- Cu3Sb0.5Fe0.5S4 (space group No. 121), random substitutional alloy: DFT-r2SCAN mixing energy -0.8 meV/atom, symmetric Margules parameter W -0.024 eV per shared site, net spin moment ms 0.19 μB per atom, density 4.58 g/cm³, deviation from Vegard's law, (V − V_Vegard)/V_Vegard -0.1 %
- CuGa0.75Al0.25S2 (space group No. 122), random substitutional alloy: DFT-r2SCAN mixing energy 0.5 meV/atom, symmetric Margules parameter W 0.011 eV per shared site, density 4.18 g/cm³, deviation from Vegard's law, (V − V_Vegard)/V_Vegard 0.0 %
- Hf0.5Zr0.5CuSi2 (space group No. 129), random substitutional alloy: DFT-r2SCAN mixing energy 0.3 meV/atom, symmetric Margules parameter W 0.006 eV per shared site, density 6.93 g/cm³, deviation from Vegard's law, (V − V_Vegard)/V_Vegard -0.1 %
- Zr0.875Cr0.125O2 (space group P21/c), random alloy: DFT-r2SCAN mixing energy 32.2 meV/atom, symmetric Margules parameter W 0.884 eV per shared site, density 5.70 g/cm³
- La1.25Y0.75O3 (space group No. 206), random substitutional alloy: DFT-r2SCAN mixing energy 22.9 meV/atom, symmetric Margules parameter W 0.244 eV per shared site, density 5.62 g/cm³, deviation from Vegard's law, (V − V_Vegard)/V_Vegard 0.0 %
- Ti5Si0.75Ga2.25 (space group No. 193), random substitutional alloy: DFT-r2SCAN mixing energy -2.9 meV/atom, symmetric Margules parameter W -0.041 eV per shared site, net spin moment ms 0.14 μB per atom, density 5.36 g/cm³, deviation from Vegard's law, (V − V_Vegard)/V_Vegard -0.1 %
- Ga0.5Al0.5N (space group No. 186), random substitutional alloy: DFT-r2SCAN mixing energy 4.2 meV/atom, symmetric Margules parameter W 0.033 eV per shared site, density 4.76 g/cm³, deviation from Vegard's law, (V − V_Vegard)/V_Vegard 0.1 %
- YP0.25V0.75O4 (space group No. 141), random substitutional alloy: DFT-r2SCAN mixing energy 3.0 meV/atom, symmetric Margules parameter W 0.096 eV per shared site, density 4.24 g/cm³, deviation from Vegard's law, (V − V_Vegard)/V_Vegard 0.1 %
- Mn0.5Fe0.5Al6 (space group No. 63), random substitutional alloy: DFT-r2SCAN mixing energy -2.2 meV/atom, symmetric Margules parameter W -0.060 eV per shared site, net spin moment ms 0.00 μB per atom, density 3.46 g/cm³, deviation from Vegard's law, (V − V_Vegard)/V_Vegard -0.3 %
- CaV0.25Ti0.75O3 (space group Pnma), random alloy: r2SCAN+U mixing energy 2.4 meV/atom, symmetric Margules parameter W 0.064 eV per shared site, net spin moment ms 0.00 μB per atom, density 4.10 g/cm³, deviation from Vegard's law, (V − V_Vegard)/V_Vegard 0.1 %